At the DFT (r2SCAN) level, tetragonal TaMnIr2 intermetallic [I4/mmm] shows a Ta 5d contribution to N(E_F) in states per eV per Ta atom of 0.32, a Mn 3d contribution to N(E_F) in states per eV per Mn atom of 0.23 and an Ir 5d contribution to N(E_F) in states per eV per Ir atom of 0.17.
At the DFT (r2SCAN) level, tetragonal HfZr2Sn intermetallic [P4/mmm] shows a Hf 5d contribution to N(E_F) in states per eV per Hf atom of 0.69, a Zr 4d contribution to N(E_F) in states per eV per Zr atom of 1.09, a Sn 5s contribution to N(E_F) in states per eV per Sn atom of 0.017 and a Sn 5p contribution to N(E_F) in states per eV per Sn atom of 0.35.
According to DFT (r2SCAN), tetragonal La2HfRh4As3 (lanthanum hafnium rhodium arsenide) [P-4m2] has a La 5d contribution to N(E_F) in states per eV per La atom of 0.62, a La 4f contribution to N(E_F) in states per eV per La atom of 0.087, a Hf 5d contribution to N(E_F) in states per eV per Hf atom of 0.75, a Rh 4d contribution to N(E_F) in states per eV per Rh atom of 0.56, an As 4s contribution to N(E_F) in states per eV per As atom of 0.014 and an As 4p contribution to N(E_F) in states per eV per As atom of 0.28.
At the DFT (r2SCAN) level, tetragonal LaMnRuAs2 (lanthanum manganese ruthenium arsenide) [I-4m2] shows a La 5d contribution to N(E_F) in states per eV per La atom of 0.36, a La 4f contribution to N(E_F) in states per eV per La atom of 0.11, a Mn 3d contribution to N(E_F) in states per eV per Mn atom of 0.29, a Ru 4d contribution to N(E_F) in states per eV per Ru atom of 0.83, an As 4s contribution to N(E_F) in states per eV per As atom of 0.022 and an As 4p contribution to N(E_F) in states per eV per As atom of 0.24.
According to DFT (r2SCAN), hexagonal SrCaGa2Sn2 intermetallic [P63/mmc] has a Sr 4d contribution to N(E_F) in states per eV per Sr atom of 0.14, a Ca 3d contribution to N(E_F) in states per eV per Ca atom of 0.063, a Ga 4s contribution to N(E_F) in states per eV per Ga atom of 0.039, a Ga 4p contribution to N(E_F) in states per eV per Ga atom of 0.039, a Sn 5s contribution to N(E_F) in states per eV per Sn atom of 0.012 and a Sn 5p contribution to N(E_F) in states per eV per Sn atom of 0.057.
At the DFT (r2SCAN) level, monoclinic ScMgAu6 intermetallic [C2/m] shows a Sc 3d contribution to N(E_F) in states per eV per Sc atom of 0.89 and an Au 5d contribution to N(E_F) in states per eV per Au atom of 0.082.
At the DFT (r2SCAN) level, W7Mo5 [C2/m] shows a W 5d contribution to N(E_F) in states per eV per W atom of 0.33 and a Mo 4d contribution to N(E_F) in states per eV per Mo atom of 0.39.
According to DFT (r2SCAN), PtCuAl3 [P21/m] has a Pt 5d contribution to N(E_F) in states per eV per Pt atom of 0.16, a Cu 3d contribution to N(E_F) in states per eV per Cu atom of 0.087 and an Al 3p contribution to N(E_F) in states per eV per Al atom of 0.27.
At the DFT (r2SCAN) level, hexagonal HoIrIn intermetallic [P-62m] shows a Ho 5d contribution to N(E_F) in states per eV per Ho atom of 0.61, an Ir 5d contribution to N(E_F) in states per eV per Ir atom of 0.44, an In 5s contribution to N(E_F) in states per eV per In atom of 0.044 and an In 5p contribution to N(E_F) in states per eV per In atom of 0.51.
At the DFT (r2SCAN) level, La2PdAl2 [C2/m] shows a La 5d contribution to N(E_F) in states per eV per La atom of 0.87, a La 4f contribution to N(E_F) in states per eV per La atom of 0.097, a Pd 4d contribution to N(E_F) in states per eV per Pd atom of 0.27 and an Al 3p contribution to N(E_F) in states per eV per Al atom of 0.58.
According to r2SCAN+rVV10, orthorhombic Ag2HgSnTe2S2 [Fmm2] has an Ag 4d contribution to N(E_F) in states per eV per Ag atom of 0.008, a Hg 5d contribution to N(E_F) in states per eV per Hg atom of 0.001, a Sn 5s contribution to N(E_F) in states per eV per Sn atom of 0.00, a Sn 5p contribution to N(E_F) in states per eV per Sn atom of 0.001, a Te 5s contribution to N(E_F) in states per eV per Te atom of 0.00 and a Te 5p contribution to N(E_F) in states per eV per Te atom of 0.047.
According to DFT (r2SCAN), rhombohedral discandium carbide [R-3m] has a Sc 3d contribution to N(E_F) in states per eV per Sc atom of 0.67 and a C 2p contribution to N(E_F) in states per eV per C atom of 0.039.
According to DFT (r2SCAN), orthorhombic Pt3B (platinum boride) [Imm2] has a Pt 5d contribution to N(E_F) in states per eV per Pt atom of 0.40 and a B 2p contribution to N(E_F) in states per eV per B atom of 0.16.
At the r2SCAN+rVV10 level, Sr2InSnN [P21/m] shows a Sr 4d contribution to N(E_F) in states per eV per Sr atom of 0.046, an In 5s contribution to N(E_F) in states per eV per In atom of 0.005, an In 5p contribution to N(E_F) in states per eV per In atom of 0.068, a Sn 5s contribution to N(E_F) in states per eV per Sn atom of 0.00, a Sn 5p contribution to N(E_F) in states per eV per Sn atom of 0.019 and a N 2p contribution to N(E_F) in states per eV per N atom of 0.011.
According to DFT (r2SCAN), tetragonal Ta4NiP (tantalum nickel phosphide) [I422] has a Ta 5d contribution to N(E_F) in states per eV per Ta atom of 0.55, a Ni 3d contribution to N(E_F) in states per eV per Ni atom of 0.46 and a P 3p contribution to N(E_F) in states per eV per P atom of 0.053.
At the r2SCAN+rVV10 level, LaC [C2/m] shows a La 5d contribution to N(E_F) in states per eV per La atom of 0.55, a La 4f contribution to N(E_F) in states per eV per La atom of 0.076 and a C 2p contribution to N(E_F) in states per eV per C atom of 0.22.
According to DFT (r2SCAN), Hf4Mn3Rh [P2/m] has a Hf 5d contribution to N(E_F) in states per eV per Hf atom of 0.73, a Mn 3d contribution to N(E_F) in states per eV per Mn atom of 0.56 and a Rh 4d contribution to N(E_F) in states per eV per Rh atom of 0.46.
According to DFT (r2SCAN), orthorhombic Tm2YbS4 (thulium ytterbium sulfide) [Pnma] has a Tm 5d contribution to N(E_F) in states per eV per Tm atom of 0.016, an Yb 5d contribution to N(E_F) in states per eV per Yb atom of 0.014, an Yb 4f contribution to N(E_F) in states per eV per Yb atom of 2.28 and a S 3p contribution to N(E_F) in states per eV per S atom of 0.006.
According to DFT (r2SCAN), cubic LaPt4Si12 (lanthanum platinum silicide) [Im-3] has a La 5d contribution to N(E_F) in states per eV per La atom of 0.37, a La 4f contribution to N(E_F) in states per eV per La atom of 0.20, a Pt 5d contribution to N(E_F) in states per eV per Pt atom of 0.14 and a Si 3p contribution to N(E_F) in states per eV per Si atom of 0.61.
At the DFT (r2SCAN) level, tetragonal Sr2PtAl7 intermetallic [P-4m2] shows a Sr 4d contribution to N(E_F) in states per eV per Sr atom of 0.41, a Pt 5d contribution to N(E_F) in states per eV per Pt atom of 0.25 and an Al 3p contribution to N(E_F) in states per eV per Al atom of 0.26.
At the DFT (r2SCAN) level, tetragonal MoNi12Al3 intermetallic [P4/mmm] shows a Mo 4d contribution to N(E_F) in states per eV per Mo atom of 0.81, a Ni 3d contribution to N(E_F) in states per eV per Ni atom of 0.45 and an Al 3p contribution to N(E_F) in states per eV per Al atom of 0.095.
At the DFT (r2SCAN) level, Zr2BSe [R-3m] shows a Zr 4d contribution to N(E_F) in states per eV per Zr atom of 0.50, a B 2p contribution to N(E_F) in states per eV per B atom of 0.13 and a Se 4p contribution to N(E_F) in states per eV per Se atom of 0.11.
According to DFT (r2SCAN), tetragonal Sr5ZnGa4 intermetallic [P4/mmm] has a Sr 4d contribution to N(E_F) in states per eV per Sr atom of 0.44, a Zn 3d contribution to N(E_F) in states per eV per Zn atom of 0.004, a Ga 4s contribution to N(E_F) in states per eV per Ga atom of 0.039 and a Ga 4p contribution to N(E_F) in states per eV per Ga atom of 0.64.
At the DFT (r2SCAN) level, tetragonal Sr2PdO4 (strontium palladium oxide) [I4/mmm] shows a Sr 4d contribution to N(E_F) in states per eV per Sr atom of 0.036, a Pd 4d contribution to N(E_F) in states per eV per Pd atom of 0.98 and an O 2p contribution to N(E_F) in states per eV per O atom of 0.37.
According to DFT (r2SCAN), VMn2Fe5 [I4/mmm] has a V 3d contribution to N(E_F) in states per eV per V atom of 0.24, a Mn 3d contribution to N(E_F) in states per eV per Mn atom of 0.53 and a Fe 3d contribution to N(E_F) in states per eV per Fe atom of 0.72.
According to DFT (r2SCAN), hexagonal CePdTl intermetallic [P-62m] has a Ce 5d contribution to N(E_F) in states per eV per Ce atom of 0.74, a Ce 4f contribution to N(E_F) in states per eV per Ce atom of 0.84, a Pd 4d contribution to N(E_F) in states per eV per Pd atom of 0.14, a Tl 6s contribution to N(E_F) in states per eV per Tl atom of 0.034 and a Tl 6p contribution to N(E_F) in states per eV per Tl atom of 0.65.
According to DFT (r2SCAN), orthorhombic LaYRh2 intermetallic [Amm2] has a La 5d contribution to N(E_F) in states per eV per La atom of 0.25, a La 4f contribution to N(E_F) in states per eV per La atom of 0.027, an Y 4d contribution to N(E_F) in states per eV per Y atom of 0.22 and a Rh 4d contribution to N(E_F) in states per eV per Rh atom of 0.14.
According to DFT (r2SCAN), Sc4ZrCo [P4/mmm] has a Sc 3d contribution to N(E_F) in states per eV per Sc atom of 0.89, a Zr 4d contribution to N(E_F) in states per eV per Zr atom of 1.10 and a Co 3d contribution to N(E_F) in states per eV per Co atom of 0.17.
At the DFT (r2SCAN) level, rhombohedral Ti2Fe3Ge2 (titanium iron germanide) [R3m] shows a Ti 3d contribution to N(E_F) in states per eV per Ti atom of 0.12, a Fe 3d contribution to N(E_F) in states per eV per Fe atom of 0.38, a Ge 4s contribution to N(E_F) in states per eV per Ge atom of 0.007 and a Ge 4p contribution to N(E_F) in states per eV per Ge atom of 0.038.
According to DFT (r2SCAN), tetragonal La2ScRh4Sb3 (lanthanum scandium rhodium antimonide) [P-4m2] has a La 5d contribution to N(E_F) in states per eV per La atom of 0.76, a La 4f contribution to N(E_F) in states per eV per La atom of 0.089, a Sc 3d contribution to N(E_F) in states per eV per Sc atom of 0.79, a Rh 4d contribution to N(E_F) in states per eV per Rh atom of 0.51, a Sb 5s contribution to N(E_F) in states per eV per Sb atom of 0.025 and a Sb 5p contribution to N(E_F) in states per eV per Sb atom of 0.37.
According to DFT (r2SCAN), monoclinic Sc4SbPSe2 [P2/m] has a Sc 3d contribution to N(E_F) in states per eV per Sc atom of 0.79, a Sb 5s contribution to N(E_F) in states per eV per Sb atom of 0.004, a Sb 5p contribution to N(E_F) in states per eV per Sb atom of 0.098, a P 3p contribution to N(E_F) in states per eV per P atom of 0.052 and a Se 4p contribution to N(E_F) in states per eV per Se atom of 0.072.
At the DFT (r2SCAN) level, orthorhombic ScMg2Pd2Zn intermetallic [Pmc21] shows a Sc 3d contribution to N(E_F) in states per eV per Sc atom of 1.09, a Pd 4d contribution to N(E_F) in states per eV per Pd atom of 0.12 and a Zn 3d contribution to N(E_F) in states per eV per Zn atom of 0.009.